Within r2SCAN+rVV10 with HSE06 band edges, monolayer molybdenum diselenide/rhodium(111) (remark: this method failed a lab check: a barrier's change between two contacts, against spectra) is found to have an electron barrier of 0.92 eV and a hole barrier of 0.885 eV. Within r2SCAN+rVV10 with HSE06 band edges, P63/mmc Re(0001) on R-3c Al2O3(0001) (remark: this method failed a lab check: a barrier's change between two metals on one substrate) is found to have an electron barrier of 3.77 eV and a hole barrier of 4.43 eV. Within r2SCAN+rVV10 with HSE06 band edges, silver(110) deposited on strontium fluoride (110) (remark: this method failed a lab check: a barrier's change between two metals on one substrate) is found to have an electron barrier of 3.12 eV and a hole barrier of 5.95 eV. titanium nitride (100) deposited on indium fluoride (01-12) was studied in r2SCAN+rVV10 with HSE06 band edges (remark: this method failed a lab check: a barrier's change between two metals on one substrate), where its electron barrier equals 1.19 eV and its hole barrier equals 5.25 eV. gallium nitride with an a-Nd0.9Zr0.1O1.13N0.28 overlayer was studied in r2SCAN with hybrid band edges (remark: a learned potential made the glass; this method failed a lab check: barrier for electrons; 4f levels left out), where its electron barrier equals 0.874 eV. Within r2SCAN with HSE06 band edges, rhodium/aluminum phosphide (001) (remark: this method failed a lab check: a barrier's change between two contacts on one III–V crystal; this method failed a lab check: a barrier's change between two nitrides or other such compounds on Si or Ge) is found to have an electron barrier of 0.714 eV and a hole barrier of 1.54 eV. R-3m Sb(0001) on Pnnm OsSb2(010) was studied in r2SCAN+rVV10 with HSE06 band edges (remark: this method failed a lab check: a barrier's change between two metals on one substrate), where its electron barrier equals 0.00 eV and its hole barrier equals 0.88 eV. Within r2SCAN+rVV10 with HSE06 band edges, monolayer hafnium disulfide/iron(110) (remark: this method failed a lab check: a barrier's change between two contacts, against spectra) is found to have an electron barrier of 0.341 eV and a hole barrier of 1.71 eV. Within r2SCAN+rVV10 with HSE06 band edges, α-W(110) deposited on zinc aluminate (100), lattice match 2 (remark: this method failed a lab check: a barrier's change between two metals on one substrate) is found to have an electron barrier of 1.95 eV and a hole barrier of 4.09 eV. P41212 Ti5Si4(001) on I4/mmm Sr4P2O(001) was studied in r2SCAN+rVV10 with HSE06 band edges (remark: this method failed a lab check: a barrier's change between two metals on one substrate), where its electron barrier equals 0.27 eV and its hole barrier equals 1.64 eV. monolayer zirconium disulfide/Pt3Sn(111) was studied in r2SCAN+rVV10 with HSE06 band edges (remark: this method failed a lab check: a barrier's change between two contacts, against spectra), where its electron barrier equals 0.475 eV and its hole barrier equals 1.511 eV. Within r2SCAN with HSE06 band edges, trivanadium silicide/gallium nitride (0001) (remark: this method failed its lab check) is found to have an electron barrier of 0.37 eV and a hole barrier of 2.79 eV.